First-principles data

tetragonal YLuV2O8 (I-4)
functional: PBEsol
unit-cell volume: 273.7 Å³
number of atoms in the cell: 24
volume per atom: 11.40 Å³

tetragonal Ga2AlSb3 (I-4m2)
functional: MACE-MPA-0 (machine-learned potential)
cell volume (Z = 2): 357.8 Å³